trigonal GaCuS₂ (space group P3m1) by DFT-LDA => lowest ω_opt(Γ) (< 0 if imaginary) 73.17 cm-1